DFT results

* Ho2ZnSb4 in P-4m2: r²SCAN with the coupling to phonons electronic specific heat coefficient γ calculated with r2SCAN 8.35 mJ/(mol K²)
* Mo2BeB in Amm2: r²SCAN with the coupling to phonons electronic specific heat coefficient γ calculated with r2SCAN 6.01 mJ/(mol K²)
* NbVB4 in P6/mmm: r²SCAN with the coupling to phonons electronic specific heat coefficient γ calculated with r2SCAN 7.88 mJ/(mol K²)